{"compound": "CrMnRu4Ga2", "space_group": "P4/mmm", "method": "r²SCAN", "bulk modulus K [GPa]": 222}
{"compound": "Ir7Zn", "space_group": "Fm-3m, cubic", "method": "r²SCAN", "bulk modulus K [GPa]": 339}
{"compound": "BaSn2F10", "space_group": "C2/c, monoclinic", "method": "r²SCAN", "bulk modulus K [GPa]": 34}
{"compound": "As2TeSe2", "space_group": "C2/m", "method": "r²SCAN", "bulk modulus K [GPa]": 18}
{"compound": "Cs2GeSe3", "space_group": "C2/m", "method": "r²SCAN", "bulk modulus K [GPa]": 13}
{"compound": "Ti3Ta3N5", "space_group": "C2/m, monoclinic", "method": "r²SCAN", "bulk modulus K [GPa]": 301}
{"compound": "C9H11Cl2NO2", "space_group": "C2/m, monoclinic", "method": "r2SCAN+rVV10", "bulk modulus K [GPa]": 12}
{"compound": "MgZn4Te3Se2", "space_group": "P1, triclinic", "method": "MACE-MPA-0 (machine-learned potential)", "bulk modulus K [GPa]": 46}
{"compound": "Zr15Ag2Hg2Sb", "space_group": "R-3m, rhombohedral", "method": "r2SCAN+rVV10", "bulk modulus K [GPa]": 109}
{"compound": "Fe2CuAl2", "space_group": "R-3m, rhombohedral", "method": "r²SCAN", "bulk modulus K [GPa]": 144}
{"compound": "CaMg4Cd2", "space_group": "P42/mnm", "method": "r²SCAN", "bulk modulus K [GPa]": 40}
{"compound": "CaLaCrVO6", "space_group": "Pc, monoclinic", "method": "r²SCAN", "bulk modulus K [GPa]": 192}